Computed values

formula, space group, method, result
Hf1 Ir1 Pt1, "Cmcm, #63", r2SCAN meta-GGA, unscreened plasma energy of free electrons 4.40 eV; least unscreened plasma energy over polarisations 3.77 eV; lowest plasmon 13.82 eV; sunlight absorbed by an opaque piece 46 %; daylight through a 10 nm film 23 %; width of hyperbolic range 0.00 eV
LaYAu2Si2, P-3m1, r2SCAN meta-GGA, unscreened plasma energy of free electrons 2.87 eV; least unscreened plasma energy over polarisations 1.75 eV; lowest plasmon 13.76 eV; plasmonic quality −ε1/ε2 at 633 nm 0.20; sunlight absorbed by an opaque piece 49 %; daylight through a 10 nm film 39 %
Al3 Ca4 Ge1, "Pmm2, #25", r2SCAN meta-GGA, unscreened plasma energy of free electrons 3.07 eV; least unscreened plasma energy over polarisations 1.98 eV; lowest plasmon 11.97 eV; plasmonic quality −ε1/ε2 at 633 nm 0.18; sunlight absorbed by an opaque piece 49 %; daylight through a 10 nm film 36 %
N1 Pt1 Rh1 Sr2, "P4/mmm, #123", r2SCAN meta-GGA, unscreened plasma energy of free electrons 2.44 eV; least unscreened plasma energy over polarisations 1.53 eV; lowest plasmon 10.52 eV; sunlight absorbed by an opaque piece 47 %; daylight through a 10 nm film 32 %; width of hyperbolic range 0.16 eV
Ag2 Ca1, "Fd-3m, #227", r2SCAN meta-GGA, unscreened plasma energy of free electrons 5.22 eV; lowest plasmon 8.59 eV; plasmonic quality −ε1/ε2 at 633 nm 3.3; sunlight absorbed by an opaque piece 17 %; daylight through a 10 nm film 60 %; mean interband ε2 from 800 to 2500 nm 30
Au2 Cu4 Ga1, "Cmmm, #65", r2SCAN meta-GGA, unscreened plasma energy of free electrons 6.37 eV; least unscreened plasma energy over polarisations 5.56 eV; plasmonic quality −ε1/ε2 at 633 nm 1.1; sunlight absorbed by an opaque piece 26 %; daylight through a 10 nm film 31 %; width of hyperbolic range 0.00 eV
Nd2 Re3 Si5, "P4/mnc, #128", r2SCAN meta-GGA, unscreened plasma energy of free electrons 1.77 eV; least unscreened plasma energy over polarisations 1.18 eV; lowest plasmon 18.42 eV; sunlight absorbed by an opaque piece 53 %; daylight through a 10 nm film 29 %; width of hyperbolic range 0.00 eV
As2 Ir1 Zr6, "P-62m, #189", r2SCAN meta-GGA, unscreened plasma energy of free electrons 3.39 eV; least unscreened plasma energy over polarisations 2.46 eV; lowest plasmon 18.26 eV; plasmonic quality −ε1/ε2 at 633 nm 0.10; sunlight absorbed by an opaque piece 42 %; daylight through a 10 nm film 22 %
Sr1 Y1 Zn2, "P4/mmm, #123", r2SCAN meta-GGA, unscreened plasma energy of free electrons 4.15 eV; least unscreened plasma energy over polarisations 2.16 eV; lowest plasmon 11.48 eV; plasmonic quality −ε1/ε2 at 633 nm 0.16; sunlight absorbed by an opaque piece 41 %; daylight through a 10 nm film 30 %
Cu1 Pd1 Y2, "P4/mmm, #123", r2SCAN meta-GGA, unscreened plasma energy of free electrons 5.49 eV; least unscreened plasma energy over polarisations 5.32 eV; lowest plasmon 11.54 eV; plasmonic quality −ε1/ε2 at 633 nm 0.60; sunlight absorbed by an opaque piece 39 %; daylight through a 10 nm film 50 %
Au4 Pd1 Ta1, "C2/m, #12", r2SCAN meta-GGA, unscreened plasma energy of free electrons 4.02 eV; least unscreened plasma energy over polarisations 3.74 eV; lowest plasmon 22.21 eV; sunlight absorbed by an opaque piece 45 %; daylight through a 10 nm film 23 %; width of hyperbolic range 0.00 eV
Ag3In2SbSe6, P-3m1, r2SCAN meta-GGA, unscreened plasma energy of free electrons 1.73 eV; least unscreened plasma energy over polarisations 0.86 eV; lowest plasmon 15.19 eV; interband onset 0.38 eV; sunlight absorbed by an opaque piece 57 %; daylight through a 10 nm film 30 %
LaAg3Au, I4mm, r2SCAN meta-GGA, unscreened plasma energy of free electrons 4.37 eV; least unscreened plasma energy over polarisations 4.12 eV; lowest plasmon 8.04 eV; plasmonic quality −ε1/ε2 at 633 nm 0.76; sunlight absorbed by an opaque piece 33 %; daylight through a 10 nm film 40 %
Ir4 Mg1 Th1, "F-43m, #216", r2SCAN meta-GGA, unscreened plasma energy of free electrons 2.51 eV; lowest plasmon 14.32 eV; plasmonic quality −ε1/ε2 at 633 nm 0.15; sunlight absorbed by an opaque piece 36 %; daylight through a 10 nm film 14 %; mean interband ε2 from 800 to 2500 nm 63
CaCu2Ga, P63/mmc, r2SCAN meta-GGA, unscreened plasma energy of free electrons 6.39 eV; least unscreened plasma energy over polarisations 3.46 eV; lowest plasmon 3.38 eV; width of clear window above plasmon 0.00 eV; plasmonic quality −ε1/ε2 at 633 nm 1.5; sunlight absorbed by an opaque piece 31 %
Cu4 Ge4 Hf2 Zr1, "Immm, #71", r2SCAN meta-GGA, unscreened plasma energy of free electrons 3.57 eV; least unscreened plasma energy over polarisations 3.28 eV; lowest plasmon 17.23 eV; sunlight absorbed by an opaque piece 48 %; daylight through a 10 nm film 21 %; width of hyperbolic range 0.00 eV
Ag1 Ba1 Zn2, "Cmcm, #63", r2SCAN meta-GGA, unscreened plasma energy of free electrons 4.13 eV; least unscreened plasma energy over polarisations 2.83 eV; lowest plasmon 7.92 eV; plasmonic quality −ε1/ε2 at 633 nm 0.51; sunlight absorbed by an opaque piece 36 %; daylight through a 10 nm film 33 %
C1 Si3 Ti5, "P6_3/mcm, #193", r2SCAN meta-GGA, unscreened plasma energy of free electrons 3.10 eV; least unscreened plasma energy over polarisations 2.58 eV; lowest plasmon 18.16 eV; sunlight absorbed by an opaque piece 47 %; daylight through a 10 nm film 21 %; width of hyperbolic range 0.00 eV
As1 La2 Pd2 Si1, "P-6m2, #187", r2SCAN meta-GGA, unscreened plasma energy of free electrons 3.11 eV; least unscreened plasma energy over polarisations 0.98 eV; lowest plasmon 13.31 eV; plasmonic quality −ε1/ε2 at 633 nm 0.05; sunlight absorbed by an opaque piece 51 %; daylight through a 10 nm film 46 %
Al1 Cu2 Mg2, "Immm, #71", r2SCAN meta-GGA, unscreened plasma energy of free electrons 6.69 eV; least unscreened plasma energy over polarisations 5.17 eV; lowest plasmon 12.97 eV; plasmonic quality −ε1/ε2 at 633 nm 0.59; sunlight absorbed by an opaque piece 25 %; daylight through a 10 nm film 22 %
N1 Nb4 Ni2, "Fd-3m, #227", r2SCAN meta-GGA, unscreened plasma energy of free electrons 2.03 eV; lowest plasmon 19.52 eV; sunlight absorbed by an opaque piece 41 %; daylight through a 10 nm film 18 %; mean interband ε2 from 800 to 2500 nm 48
Mn1 Pd1 Zn2, "Fm-3m, #225", r2SCAN meta-GGA, unscreened plasma energy of free electrons 7.13 eV; lowest plasmon 13.16 eV; plasmonic quality −ε1/ε2 at 633 nm 0.98; sunlight absorbed by an opaque piece 35 %; daylight through a 10 nm film 50 %; mean interband ε2 from 800 to 2500 nm 7.4
Pd1 Ti2 Zn1, "I4/mmm, #139", r2SCAN meta-GGA, unscreened plasma energy of free electrons 5.45 eV; least unscreened plasma energy over polarisations 5.13 eV; lowest plasmon 13.50 eV; plasmonic quality −ε1/ε2 at 633 nm 0.13; sunlight absorbed by an opaque piece 38 %; daylight through a 10 nm film 29 %
Lu1 Mn1 Si1, "Pnma, #62", r2SCAN meta-GGA, unscreened plasma energy of free electrons 2.07 eV; least unscreened plasma energy over polarisations 1.89 eV; lowest plasmon 16.58 eV; sunlight absorbed by an opaque piece 49 %; daylight through a 10 nm film 28 %; width of hyperbolic range 0.00 eV